DFT results

## rhombohedral Mg2Cd5STe6 [R3m, #160], under biaxial strain of +1.2% in the (0001) plane
hybrid DFT (HSE06) results
strain perpendicular to the (0001) plane: -0.927 %

## trigonal BaSrAg2P2 [P-3m1, #164], under biaxial strain of -3.6% in the (0001) plane
DFT (r2SCAN) results
strain perpendicular to the (0001) plane: 2.781 %

## trigonal Ga7AlN5As3 [P3m1, #156], under biaxial strain of -4.5% in the (0001) plane
DFT (PBEsol) results
strain perpendicular to the (0001) plane: 2.684 %

## rhombohedral CdZnTe2 [R3m, #160], under biaxial strain of -2% in the (0001) plane
DFT (PBEsol) results
strain perpendicular to the (0001) plane: 1.458 %

## rhombohedral Cd7ZnSeTe7 [R3m, #160], under biaxial strain of +2% in the (0001) plane
DFT (r2SCAN) results
strain perpendicular to the (0001) plane: -1.544 %

## trigonal InAlWO6 [P-31c, #163], under biaxial strain of +1% in the (0001) plane
DFT (r2SCAN) results
strain perpendicular to the (0001) plane: -0.966 %

## rhombohedral RuGaCl6 [R-3, #148], under biaxial strain of +3% in the (0001) plane
hybrid DFT (HSE06) results
strain perpendicular to the (0001) plane: -1.973 %

## trigonal RuTi2O6 [P312, #149], under biaxial strain of -0.75% in the (0001) plane
DFT (r2SCAN) results
strain perpendicular to the (0001) plane: 0.865 %

## trigonal InGaPSb [P3m1, #156], under biaxial strain of -1% in the (0001) plane
DFT (r2SCAN) results
strain perpendicular to the (0001) plane: 0.452 %

## Ge2Si [P-3m1], +0.75% biaxial strain in the (0001) plane
DFT (r2SCAN) results
strain perpendicular to the (0001) plane: -0.266 %